At the DFT-PBEsol level, Pd2PtIn3 in P-3m1 shows a volume of 17.3 Å3/atom. According to DFT (r2SCAN), AlAuTeSe in #99 (at p = 2 GPa) has a lattice parameter along the a axis of 3.927 Å, a unit cell dimension c of 11.30 Å, a ρ_calc of 8.201 g cm⁻³, an average nearest-neighbor distance of 2.646 Å, a minimum first-shell distance around Au of 2.777 Å and a maximum first-shell bond length around gold of 3.089 Å. According to r2SCAN+rVV10, LiBa2UTe5 in Cmc21 has a computed minimum direct band gap of 0.23 eV and a computed band gap with SOC of 0.11 eV. At the r2SCAN+U and HSE06 level, nickel chromate in #63 shows an electronic dielectric constant of 4.51, an ionic dielectric constant ε_ion of 2.93, an index of refraction (n) of 2.12, an optical birefringence of 0.191, a sub-bandgap reflectance of 0.129 and an electronic polarizability of 8.91 Å³ per formula unit. According to r2SCAN with HSE06 band edges, Pd_i in PdCdF6 in #148 (remark: further charges may be stable) has an unpaired-spin count for q = +3 of 1, an unpaired-spin count for q = +2 of 2, an unpaired-spin count for q = +1 of 3 and an unpaired-spin count for q = 0 of 2. At the DFT (r2SCAN) level, Co9MgSc2 in #166 shows a volume of 13.3 Å3/atom. At the r2SCAN+rVV10 level, PtCaBaO3 in #12 (remark: doubtful) shows an average electron effective mass of 0.40 m₀. At the r2SCAN with HSE06 band edges level, TiN on 4H-SiC(000-1) (remark: this method failed its lab check) shows an n-type Schottky barrier of 0.35 eV and a p-type Schottky barrier of 2.79 eV. According to DFT (r2SCAN), MgB2C2 in #58 has a heat of formation of -0.22 eV/atom. At the BEEF-vdW level, orthorhombic tin monosulfide in #62 shows a heat of formation of -0.50 eV/atom. Experiment gives it a formation enthalpy of -24 kcal/mol (298 K). According to DFT (r2SCAN), NiP on diamond(110) has an interface energy E_int of 3.22 J m-2. According to r2SCAN + spin-orbit coupling, FeWSi in #62 has a m_orb(Fe) for M ∥ b of 0.117 μ_B and a mL(Fe) with spins along the a direction of 0.081 μ_B. According to r2SCAN+rVV10, C10H10O6 in P-1 (remark: without LO-TO splitting) has an ω_max(Γ) of 3229 cm^-1. According to r2SCAN+rVV10 with HSE06 band edges, the molybdenum diselenide (0001) [P6_3/mmc]/germanium(111) [Fd-3m] heterojunction, lattice match 2 has a VBO (MoSe2 relative to Ge) of -0.850 eV and a CBO (MoSe2 relative to Ge) of -0.119 eV. At the r2SCAN+rVV10 level, C30H34O2 in #2 shows a me* (18° from [11−1]) of 7.4 m₀ and a me* (7° from [1−11]) of 22 m₀. According to r2SCAN+U, GaNiO3 in #2 (at a temperature of 600 K) has a κL along a of 6.6 W m-1 K-1, a phonon thermal conductivity along b of 6.3 W m-1 K-1 and a lattice thermal conductivity along [001] of 6.9 W m-1 K-1.